Simulation summary

tetragonal PbCuOSe [P4/nmm, No. 129] was studied in DFT (r2SCAN), where its transparency bandwidth above the lowest plasmon energy equals 0.00 eV, its bandwidth of hyperbolic dispersion equals 0.00 eV, its C* value in CIELAB colour space equals 8, its perceptual lightness L* equals 44, its a* (redness/greenness) equals -5 and its b* equals -6.